DFT results

- PbMg3Ti4O12 (0001) surface (R-3): DFT-r2SCAN surface formation energy 0.02 J/m²
- Cu2MgSiTe4 (102) surface (I-42m): DFT-r2SCAN surface formation energy 0.40 J/m²
- NaY3CuAu3Si4 (11-22) surface (P63/mmc): DFT-PBEsol surface formation energy 1.20 J/m²
- Y2CoAg (110) surface (P4/mmm), 7.1 Å thick layer: DFT-HSE06 (remark: doubtful: it includes the strain energy of another functional's geometry) surface formation energy 1.17 J/m²